compound, space group, functional, result
GeS (germanium(II) sulfide), No. 187, r²SCAN, unit cell volume (Z = 1) 39.59 Å³; volume per atom 19.79 Å³
bromargyrite (silver monobromide), -, PET-OMAD-S (machine-learned potential), unit cell volume (8 atoms) 182.9 Å³